{"formula": "cubic cadmium peroxide", "xc": "r2SCAN meta-GGA", "magnetic moment per formula unit [μB]": 0.00}
{"formula": "TaMnIr₂", "sg": "#119", "xc": "r2SCAN meta-GGA", "remark": "not the ground state", "magnetic moment per formula unit [μB]": 3.34}
{"formula": "NaBa₃O", "sg": "#194", "xc": "r2SCAN meta-GGA", "magnetic moment per formula unit [μB]": 0.00}
{"formula": "V₄S₂Te₃Se₃", "sg": "#6", "xc": "DFT-LDA", "remark": "another spin order may be lower", "magnetic moment per formula unit [μB]": 2.71}